Computed values

BiLaO₃ (C2/c); r²SCAN; avg. Bader charge (La): 2.17 e; avg. Bader charge (Bi): 1.76 e; avg. Bader charge (O): -1.31 e
PuHgAgO₅ (C2/c); r²SCAN; avg. Bader charge (Ag): 0.79 e; avg. Bader charge (Hg): 1.06 e; avg. Bader charge (Pu): 2.76 e; avg. Bader charge (O): -0.92 e
MgCuBi₂Ba₂F₁₄ (C2/c); r²SCAN+U; avg. Bader charge (Ba): 1.76 e; avg. Bader charge (Bi): 2.24 e; avg. Bader charge (Cu): 1.42 e; avg. Bader charge (Mg): 1.80 e; avg. Bader charge (F): -0.80 e
Mn₂MoGeN (P4/mbm); r²SCAN; avg. Bader charge (Mo): 0.78 e; avg. Bader charge (Mn): 0.76 e; avg. Bader charge (Ge): -0.69 e; avg. Bader charge (N): -1.61 e
Mn₂OF₃ (Cmcm); r²SCAN+U; avg. Bader charge (Mn): 1.79 e; avg. Bader charge (O): -1.17 e; avg. Bader charge (F): -0.80 e
SrLaAgS3 (Pnma); r²SCAN+rVV10; avg. Bader charge (Ag): 0.22 e; avg. Bader charge (Sr): 1.56 e; avg. Bader charge (La): 1.88 e; avg. Bader charge (S): -1.22 e
La8Rh3IrAu4 (R-3m); r²SCAN; avg. Bader charge (La): 1.44 e; avg. Bader charge (Rh): -1.62 e; avg. Bader charge (Ir): -1.82 e; avg. Bader charge (Au): -1.20 e
GaIr₂Mg (Fm-3m); r²SCAN; avg. Bader charge (Mg): 1.63 e; avg. Bader charge (Ir): -1.20 e; avg. Bader charge (Ga): 0.78 e
Sc3Ni3Al (Cmcm); r²SCAN; avg. Bader charge (Sc): 1.47 e; avg. Bader charge (Ni): -1.78 e; avg. Bader charge (Al): 0.91 e
C15H10F3NO2 (P21); r²SCAN+rVV10; avg. Bader charge (C): 0.26 e; avg. Bader charge (H): 0.08 e; avg. Bader charge (O): -0.96 e; avg. Bader charge (N): -0.76 e; avg. Bader charge (F): -0.67 e